DFT results

Formula & Symmetry & System & Method & Remark & Result \\
\hline
Rh6TaW & P-6m2 & - & PBEsol & - & lowest optical phonon at the zone centre (negative if imaginary) 107.9 cm⁻¹; resistivity from phonons at 300 K (in the basal plane) 14.02 μΩ cm; resistivity from phonons at 300 K (along c) 12.05 μΩ cm; electron-phonon coupling constant λ 0.282; electrons' mean free path at 300 K 10.06 nm \\
Ti3ZrSi4 & Cm & uniaxial [100] strain of +2% & MACE-MPA-0 (machine-learned potential) & - & lowest optical phonon at the zone centre (negative if imaginary) 128.5 cm⁻¹ \\
GdIr2Ga2 & I4/mmm & +1% uniaxial strain along [001] & HSE06 & - & lowest optical phonon at the zone centre (negative if imaginary) 75.84 cm⁻¹ \\
CsBiF4 & P4/mmm & - & r2SCAN & doubtful: two programs disagree under PBEsol & lowest optical phonon at the zone centre (negative if imaginary) -33.71 cm⁻¹ \\
Zr3WC4 & Amm2 & - & r2SCAN & - & lowest optical phonon at the zone centre (negative if imaginary) 97.91 cm⁻¹ \\
Sn2Se3S & Fmm2 & at the lattice parameters of Pb2Se3S & PET-OMAD-S (machine-learned potential) & - & lowest optical phonon at the zone centre (negative if imaginary) -87.27 cm⁻¹ \\
Bi3AgS6 & P-1 & - & PET-OMAD-S (machine-learned potential) & - & lowest optical phonon at the zone centre (negative if imaginary) 35.23 cm⁻¹ \\
GaB3NPAs2 & Cm & - & PET-OMAD-S+D3(BJ) (machine-learned potential) & - & lowest optical phonon at the zone centre (negative if imaginary) 165.2 cm⁻¹ \\
V3As & Pm-3n & on the lattice of V3P & SevenNet-0 (machine-learned potential) & - & lowest optical phonon at the zone centre (negative if imaginary) 137.5 cm⁻¹ \\
As3PSe6 & Pm & - & r2SCAN+D3(BJ) & - & lowest optical phonon at the zone centre (negative if imaginary) 47.57 cm⁻¹ \\
InAgHg2Se4 & I-42m & - & PET-OMAD-S (machine-learned potential) & - & lowest optical phonon at the zone centre (negative if imaginary) 21.25 cm⁻¹; mean lattice thermal conductivity at 300 K 0.551 W/(m K); lattice thermal conductivity across the c axis at 300 K 0.578 W/(m K); lattice thermal conductivity along the c axis at 300 K 0.498 W/(m K); mean lattice thermal conductivity at 300 K with a single isotope of each element 0.552 W/(m K) \\
Hf2NbCN2 & I4/mmm & - & PBEsol & - & lowest optical phonon at the zone centre (negative if imaginary) 122.4 cm⁻¹; resistivity from phonons at 300 K (in the basal plane) 12.62 μΩ cm; resistivity from phonons at 300 K (along c) 49.48 μΩ cm; electron-phonon coupling constant λ 0.600; electrons' mean free path at 300 K 5.588 nm \\
InRu2Pa & Fm-3m & -1.6% (001) biaxial strain & PET-MAD-S 1.6 (machine-learned potential) & - & lowest optical phonon at the zone centre (negative if imaginary) 98.89 cm⁻¹ \\
GaOsNbBe & F-43m & - & HSE06 & - & lowest optical phonon at the zone centre (negative if imaginary) 171.9 cm⁻¹ \\
ZnSc3O & Pm-3m & - & HSE06 & - & lowest optical phonon at the zone centre (negative if imaginary) 147.0 cm⁻¹ \\
AlInY4 & P-6m2 & - & HSE06 & - & lowest optical phonon at the zone centre (negative if imaginary) 71.38 cm⁻¹ \\
Ba2CaSbBr2Cl & P4/mmm & - & r2SCAN & - & lowest optical phonon at the zone centre (negative if imaginary) -59.99 cm⁻¹ \\
alpha-Li3BN2 & - & pressurized to 5 GPa & LDA & - & lowest optical phonon at the zone centre (negative if imaginary) 96.64 cm⁻¹ \\
Cu8AgNiPt2 & P2/m & - & EAM (force field) & - & lowest optical phonon at the zone centre (negative if imaginary) 54.97 cm⁻¹ \\
Al2BiLuO6 & P4/mmm & - & PBEsol & - & lowest optical phonon at the zone centre (negative if imaginary) -247.8 cm⁻¹; mean electronic relative permittivity 6.078; long-wavelength refractive index (mean over directions) 2.465; birefringence (extraordinary less ordinary index) -0.048 \\
3R-MoSe2 & - & - & vdW-DF2 & - & lowest optical phonon at the zone centre (negative if imaginary) 143.7 cm⁻¹ \\
L12 Rh3Ti & - & uniaxial [111] strain of -3% & PET-MAD-S 1.6 (machine-learned potential) & - & lowest optical phonon at the zone centre (negative if imaginary) 161.1 cm⁻¹ \\
ZnPbAs2 & I-42d & - & r2SCAN & metallic, and in good metals electrons carry most of the heat; the lattice part leaves out scattering by electrons, so may be too high & lowest optical phonon at the zone centre (negative if imaginary) 50.18 cm⁻¹; mean lattice thermal conductivity at 300 K 8.999 W/(m K); lattice thermal conductivity across the c axis at 300 K 9.025 W/(m K); lattice thermal conductivity along the c axis at 300 K 8.946 W/(m K); mean lattice thermal conductivity at 300 K with a single isotope of each element 9.055 W/(m K) \\
InPtPdTi & F-43m & - & HSE06 & - & lowest optical phonon at the zone centre (negative if imaginary) 61.36 cm⁻¹ \\
AlIn3S6 & R3 & - & MACE-MPA-0 (machine-learned potential) & - & lowest optical phonon at the zone centre (negative if imaginary) 64.54 cm⁻¹ \\
TiSiC2 & P3m1 & pressurized to 3 GPa & r2SCAN & - & lowest optical phonon at the zone centre (negative if imaginary) 209.1 cm⁻¹; mean lattice thermal conductivity at 300 K 104.3 W/(m K); lattice thermal conductivity across the c axis at 300 K 122.4 W/(m K); lattice thermal conductivity along the c axis at 300 K 68.16 W/(m K); mean lattice thermal conductivity at 300 K with a single isotope of each element 112.8 W/(m K) \\
Ru3MoGe2 & P4/mmm & - & PET-OMAD-S (machine-learned potential) & - & lowest optical phonon at the zone centre (negative if imaginary) 87.34 cm⁻¹ \\
Ti4PN2S & P-6m2 & - & MACE-MPA-0 (machine-learned potential) & - & lowest optical phonon at the zone centre (negative if imaginary) 121.5 cm⁻¹ \\
NiPd4 & I4/mmm & uniaxial [110] strain of -2% & MACE-MPA-0 (machine-learned potential) & - & lowest optical phonon at the zone centre (negative if imaginary) 81.42 cm⁻¹ \\
Cd3MgSeTe3 & P3m1 & uniaxial [11-20] strain of +1.5% & LDA & - & lowest optical phonon at the zone centre (negative if imaginary) 21.21 cm⁻¹ \\
AlSiP & P3m1 & -3% (0001) biaxial strain & PBEsol & - & lowest optical phonon at the zone centre (negative if imaginary) 85.32 cm⁻¹; mean lattice thermal conductivity at 300 K 65.92 W/(m K); lattice thermal conductivity across the c axis at 300 K 67.34 W/(m K); lattice thermal conductivity along the c axis at 300 K 63.07 W/(m K); mean lattice thermal conductivity at 300 K with a single isotope of each element 66.56 W/(m K) \\
PdPtCa4 & C2/m & - & r2SCAN & - & lowest optical phonon at the zone centre (negative if imaginary) 29.33 cm⁻¹ \\